## Pr4O4Se3 in Amm2
r2SCAN results
remark: signs depend on the cell's orientation
piezoelectric coefficient e15: 1.24 C/m²
piezoelectric coefficient e24: -0.02 C/m²
piezoelectric coefficient e31: 0.19 C/m²
piezoelectric coefficient e32: -0.08 C/m²
piezoelectric coefficient e33: 0.02 C/m²

## SrLaTi2O6 in I-42m
PBEsol+DMFT results
largest screened d-shell local moment in the paramagnetic phase: 0.188 μB
largest unscreened (instantaneous) d-shell local moment: 1.264 μB
m*/m_band: 1.378

## La5AgZn4 in P4/mmm
r2SCAN results
maximum ρλ over the transport axes: 23.7 ×10⁻¹⁶ Ω m²
degree of transport spin polarisation: -1 %

## ScPd7 in Fm-3m
r2SCAN results
total magnetic moment per atom: 0.00 Bohr magnetons per atom

## LaCu3Te3 in R-3
r2SCAN+rVV10 shifted to the HSE06 gap results
refractive index in the long-wavelength limit: 3.32
optical dielectric constant: 11.0
refractive index at 589 nm: 4.67
optical anisotropy Δn in the long-wavelength limit: 0.126
birefringence at a wavelength of 589 nm: 0.411
E_onset (direct absorption, α = 1/μm): 1.85 eV

## ZrPdSi in Pnma
r2SCAN results
11 component of the elastic stiffness tensor in Voigt notation: 274 GPa
12 component of the elastic stiffness tensor in Voigt notation: 125 GPa
13 component of the elastic stiffness tensor in Voigt notation: 101 GPa
22 component of the elastic stiffness tensor in Voigt notation: 265 GPa
23 component of the elastic stiffness tensor in Voigt notation: 122 GPa
33 component of the elastic stiffness tensor in Voigt notation: 315 GPa

## V2Te in P4/nmm
LDA results
DOS near EF (about ±0.4 eV): 0.851 states/eV per atom

## Li5NBr2 in Immm, holes
r2SCAN + spin-orbit coupling results
remark: The holes are so heavy that they may hop rather than move in bands, which the calculation assumes
maximum power factor divided by relaxation time at 300 K: 17 ×10¹⁰ W/(m K² s)
maximum power factor divided by relaxation time at 600 K: 21 ×10¹⁰ W/(m K² s)
maximum power factor divided by relaxation time at 900 K: 21 ×10¹⁰ W/(m K² s)

## BaSrGa2Si2 (10-10) in P-3m1, a half-occupied layer of BaSr termination above GaSi
r2SCAN results
surface energy per unit area: 0.90 J m⁻²

## SnNbSe2 in P-6m2
r2SCAN results
11 component of the elastic stiffness tensor in Voigt notation: 126 GPa
12 component of the elastic stiffness tensor in Voigt notation: 40.5 GPa
13 component of the elastic stiffness tensor in Voigt notation: 21.6 GPa
33 component of the elastic stiffness tensor in Voigt notation: 164 GPa
44 component of the elastic stiffness tensor in Voigt notation: 9.6 GPa

## Ag2PuCl6 in P21/c
r2SCAN+rVV10 results
mean atomic volume: 25.6 Å³ per atom

## SrNiSn3 in I4mm, (101) surface, ending in Sn over Ni and, on the other side, ending in Sr over Sn and Sn
r2SCAN results
surface energy γ̄ (mean of top and bottom surfaces): 0.78 J m⁻²
average isotropic surface stress (positive = tensile): 1.1 N/m

## Co2PdNi3 (100) in C2/m, 8.2 Å film
HSE06 results
calculated band gap: 0.00 eV

## TlMnCl3 in Pnma
r2SCAN+U results
electron effective mass me* along the c direction: 0.99 m0
effective mass of electrons along the crystallographic a axis: 1.0 m0
electron m* (∥ b): 1.0 m0

## C7H7NO3 in P-1
r2SCAN+rVV10 results
mean net atomic charge of C from Bader analysis: 0.55 e
mean net atomic charge of H from Bader analysis: 0.16 e
mean net atomic charge of O from Bader analysis: -1.20 e
mean net atomic charge of N from Bader analysis: -1.35 e

## BN (10-10) in P6_3mc
r2SCAN+rVV10 results
E_vac − E_VBM: 5.83 eV

## cubic ZrP2O7 in Pa-3
r2SCAN results
shear modulus: 51.1 GPa
Young's modulus of elasticity: 136 GPa
Poisson's ratio (μ): 0.33
density: 2.90 g/cm3
K: 137 GPa
universal elastic anisotropy index: 0.55
observed: shear modulus 35 GPa (ceramic, about 96% dense, pressureless sintered), Young's modulus 87 GPa (ceramic, about 96% dense, pressureless sintered), density 3.135 g/cm³ (cubic), bulk modulus 39 GPa

## Tl3YPu2Te6 in C2/m
r2SCAN+rVV10 results
Pu-site μ_spin magnitude (incl. SOC): 4.79 μB

## Na3MnNp2N6 in C2/m, 237Np Mössbauer spectrum
r2SCAN results
isomer shift at Np nuclei (NpAl2 standard): -48 mm/s

## CH7CuN9 in C2/c
r2SCAN+rVV10 shifted to the HSE06 gap results
refractive index (589 nm, 13° from c): 1.58
refractive index for 589 nm light polarised parallel to the b-axis: 1.73
refractive index at 589 nm in a direction 38° from the a axis: 2.05

## Ca3In2P4 (110) in Pnnm, P termination above In, Ca and P
r2SCAN results
surface energy per unit area: 0.74 J m⁻²

## WHfS4 in P-6m2
r2SCAN+D3(BJ) results
calculated band gap: 0.00 eV

## FeRh5In4 in P4/mmm
r2SCAN results
g(EF): 0.35 per eV per atom

## Sb2O3 in C2/m
HSE06 results
calculated band gap: 2.57 eV
observed: Sb2O3 (senarmontite, Fd-3m): band gap 4.2 eV

## KLiThSe3 in Cmcm
r2SCAN + spin-orbit coupling results
valence-band spin splitting: 0.00 meV
valence-band spin-splitting coefficient α: 0.00 eV Å
conduction-band spin splitting Δc: 0.00 meV
conduction-band spin-splitting coefficient α: 0.00 eV Å

## BaCo6As4 (101) in I4/mmm, 3.7 Å film
SevenNet-0 (machine-learned potential) results
surface energy per unit area: 0.91 J m⁻²

## CaSc3Pd4 in P4/mmm
r2SCAN results
mean Bader atomic volume of calcium: 14.1 Å3
mean Bader atomic volume of scandium: 10.8 Å3
mean Bader atomic volume of palladium: 26.0 Å3

## BaBr2(100) (Pnma)/Ba3W2O9(01-12) (R-3c) interface
r2SCAN+rVV10 with HSE06 band edges results
valence band offset (BaBr2 relative to Ba3W2O9): 0.25 eV
conduction band offset (BaBr2 relative to Ba3W2O9): 0.52 eV

## RbLiWS4 in P2_1/m
r2SCAN+rVV10 results
me*: 1.50 m0

## PdGa2Al8 in C2/m
r2SCAN results
mean net atomic charge of Pd from Bader analysis: -1.92 e
mean net atomic charge of Ga from Bader analysis: -0.75 e
mean net atomic charge of Al from Bader analysis: 0.43 e

## Ti2Ni2Sn in P4/mbm
r2SCAN results
mean atomic volume: 14.7 Å³ per atom

## VCrB2 in Amm2, at 2.5 GPa
PBEsol results
min. optical phonon freq. at Γ (imag. as negative): 278.7 cm⁻¹